DFT results

According to r²SCAN+D3(BJ), Li2H6PtO6 (P-3) has a unit cell volume (15 atoms) of 108.6 Å³ and a volume per atom of 7.242 Å³.
According to r²SCAN, Ta₅Pd₂ (No. 139) has a volume of the conventional unit cell (Z = 2) of 239.9 Å³.
At the PET-OMAD-S (machine-learned potential) level, Ba3Mg5Ge4 (P-43m) shows a volume of the conventional unit cell of 351.6 Å³ and a number of atoms in the cell of 12.
At the SevenNet-0 (machine-learned potential) level, dihafnium nitride (Hf₂N) (No. 164) shows a volume of the unit cell (3 atoms) of 46.31 Å³ and a volume per atom of 15.44 Å³.
According to r²SCAN+rVV10, C₃₀H₄₀S₂ (No. 2) has a conventional cell volume of 605.5 Å³ and a number of formula units Z of 1.
According to r²SCAN, ScHfCo₄ (No. 216) has a unit cell volume (24 atoms) of 325.9 Å³.
According to revTPSS, willemite (zinc silicate) has a unit cell volume (hexagonal axes) of 1596 Å³, a number of atoms in the cell of 126 and a volume per atom of 12.67 Å³.
According to r²SCAN, CeAlSi (No. 109) has a volume of the unit cell (12 atoms) of 263.6 Å³.
At the SevenNet-0 (machine-learned potential) level, HfSiC₂ (No. 160) shows a volume of the unit cell (hexagonal axes, 48 atoms) of 624.9 Å³.
At the r²SCAN+rVV10 level, L10 PdPt shows a unit cell volume (2 atoms) of 29.76 Å³.
At the r²SCAN level, CaZrTaIr₂ (No. 119) shows a cell volume of 213.9 Å³ and a number of atoms in the cell of 10.
At the r²SCAN level, PrMg₈Pt (No. 83) shows a conventional cell volume of 224.2 Å³, a number of atoms in the cell of 10 and a volume per atom of 22.42 Å³.
At the SevenNet-l3i5 (machine-learned potential) level, ordered Mg₀.₂₅Cd₀.₂₅Zn₀.₅Se (No. 38) shows a unit cell volume (16 atoms) of 437.2 Å³ and a volume per atom of 27.33 Å³.
At the LDA level, Zn₅In₂S₈ (No. 119) shows a unit cell volume of 611.4 Å³ and a number of formula units Z of 2.
According to r²SCAN+rVV10, C₁₂H₁₄N₂O₆S (No. 15) has a cell volume (Z = 4) of 1306 Å³.
At the r²SCAN level, CoNi (P63/mmc) shows a unit cell volume (Z = 4) of 84.64 Å³.